Computed values

Formula & Space group & Case & Theory & Remark & Total-energy difference E − E_Pm-3m [meV per atom] \\
\hline
CsMgF3 & Pm-3m & started as P4/mbm & RPA@r²SCAN & - & -0.05 \\
D019 Ti3In & P6_3/mmc & - & LDA (VWN) & doubtful: it includes the strain energy of another functional's geometry & -2.27 \\